compound & space group & system & functional & remark & ΔE_sub [eV] \\
\hline
Y2GeO5 (yttrium oxyorthogermanate) & C2/c & silicon on the oxygen site (site 5 of 5), site fraction 1/20 & BEEF-vdW & doubtful: it includes the strain energy of another functional's geometry & 7.35 \\
C1 Hf1 N1 Ti1 & P4mm & phosphorus on the carbon site (site 1 of 3), site fraction 1/12 & DFT-PBEsol & - & 2.18 \\
UH2O4 & Cmce & Nb substituting for U, 1 in 8 & MACE-MPA-0+D3(BJ) (machine-learned potential) & - & 5.49 \\
zirconium niobium ruthenium carbide ZrNbRuC & P-6m2 & tungsten on the niobium site, site fraction 1/8 & DFT-HSE06 & - & 1.02 \\
Ag2CO3 (silver carbonate) & P-6 & silicon on the carbon site (site 1 of 3), site fraction 1/6 & AM05 & doubtful: it includes the strain energy of another functional's geometry & -1.81 \\
Au-Cu-In compound Au9CuIn2 & P4/mmm & platinum on the gold site (site 3 of 4), site fraction 1/18 & DFT-HSE06 & doubtful & -0.60 \\
Au-Ag compound Au7Ag5 & C2/m & lead on the silver site (next to 5 Ag and 7 Au), site fraction 1/15 & r2SCAN+SOC & doubtful: it includes the strain energy of another functional's geometry & 0.73 \\
NbCo2 & Fd-3m & Fe substituting for Nb, 1 in 8 & DFT-HSE06 & doubtful: it includes the strain energy of another functional's geometry & -9.81 \\
zirconium palladium silicide ZrPdSi & Pnma & niobium on the zirconium site, site fraction 1/8 & PET-OMat-S (machine-learned potential) & - & 0.92 \\
Ge2 Ir1 Pd3 Si2 & Pm & bismuth on the germanium site (site 1 of 2), site fraction 1/8 & DFT-r2SCAN & - & 1.59 \\
B2 Cs1 O6 Ta1 & Pmn21 & rhenium on the tantalum site, site fraction 1/4 & DFT-r2SCAN & doubtful & 6.13 \\
rhombohedral graphite (carbon) & R-3m & substitutional sulfur, site fraction 1/50 & DFT-HSE06 & doubtful: it includes the strain energy of another functional's geometry & 4.01 \\
Cu2HgSiS4 & Pmn21 & Cr substituting for Si, 1 in 4 & SOGGA11 & doubtful: it includes the strain energy of another functional's geometry & 0.46 \\
Ag-Cu-Al compound Ag3Cu2Al5 & Cm & gallium on the aluminum site (next to 1 Ag, 6 Al and 5 Cu), site fraction 1/15 & DFT-r2SCAN & - & 0.21 \\
PbTe (lead telluride) & Cmcm & bismuth on the tellurium site, site fraction 1/16 & PET-OMAD-S (machine-learned potential) & - & 1.04 \\
chalcopyrite cadmium silicon arsenide & I-42d & germanium on the arsenic site, site fraction 1/16 & DFT-HSE06 & doubtful: it includes the strain energy of another functional's geometry & 1.45 \\